compound; symmetry; system; functional; remark; result
Bi2OSr4; No. 139; (1 0 3) slab, a half-occupied layer of Sr termination above Bi, from the bulk band edges; HSE06; -; surface electron affinity 0.8 eV
Ca2Cu3Ga4Mg; No. 115; -; r2SCAN; metallic, and in good metals electrons carry most of the heat; "bulk over shear modulus 2.34; longitudinal sound speed 4.59 km/s; transverse sound speed 2.39 km/s; mean sound speed 2.68 km/s; Debye temperature 302 K; minimum lattice thermal conductivity 0.75 W/(m K)"
boron atom replacing silicon at the interface between Ti(0001) and the 4H-SiC(0001) substrate; -; 3.05×10¹⁴ cm⁻²; HSE06; "the cell has a built-in field; a lone dopant may differ; an idealized interface; the same calculation in r2SCAN failed its lab check on Si and Ge"; "electron barrier 1.09 eV; hole barrier 2.05 eV"
N3NbV; No. 63; (0 0 1) slab; r2SCAN; -; work function 4.3 eV
Bi2Li4Sr; No. 166; -; r2SCAN; -; "mean phonon frequency (Li) 278 cm-1; mean phonon frequency (Sr) 93 cm-1; mean phonon frequency (Bi) 67 cm-1"
TaRu2Al5; I4/mmm; -; MACE-MPA-0 (machine-learned potential); -; lowest optical phonon at the zone centre (negative if imaginary) 102.9 cm⁻¹
Ac2Hg3O6; No. 12; -; r2SCAN; -; "energy above hull 0.0 meV/atom; cohesive energy 4.24 eV/atom; density 9.08 g/cm³; formation energy with spin-orbit coupling -1.938 eV/atom"
Al3Ni4V; No. 123; -; r2SCAN; -; "electrons per atom (filled shells, V 3d) 3.9; band centre from the Fermi level (filled shells, V 3d) -2.46 eV; electrons per atom (filled shells, Ni 3d) 8.9; band centre from the Fermi level (filled shells, Ni 3d) -2.46 eV; electrons per atom (filled shells, Al 3p) 2.5; band centre from the Fermi level (filled shells, Al 3p) -4.28 eV"
NiW; No. 123; -; PBEsol; -; lowest optical phonon at the zone centre (negative if imaginary) 174.6 cm⁻¹
potassium auride; No. 225; -; r2SCAN; -; net moment 0.0 μB per atom
Bi2Te; P-3m1; -; r2SCAN+rVV10; -; resistivity times mean free path along worst axis 971 ×10⁻¹⁶ Ω m²
AlPd3Ti2; No. 65; -; r2SCAN; -; "electrons per atom (filled shells, Ti 3d) 2.8; band centre from the Fermi level (filled shells, Ti 3d) -1.97 eV; electrons per atom (filled shells, Pd 4d) 9.2; band centre from the Fermi level (filled shells, Pd 4d) -4.04 eV; electrons per atom (filled shells, Al 3p) 2.4; band centre from the Fermi level (filled shells, Al 3p) -3.95 eV"